Simulation summary

* Ca2CdO3 [P-3m1]: LDA cell volume V 77.28 Å³, number of atoms in the cell 6
* Mg4Se3Te [P3m1]: PBEsol conventional cell volume (8 atoms) 222.6 Å³, volume per atom 27.82 Å³
* Ba₃SrLa₄V₈O₂₄ [P4/mmm, tetragonal]: r2SCAN unit-cell volume 477.2 Å³, number of formula units Z 1, volume per atom 11.93 Å³
* Zr₆IrSe₂ [P6̄2m, hexagonal]: r2SCAN unit cell volume 180.4 Å³, number of formula units Z 1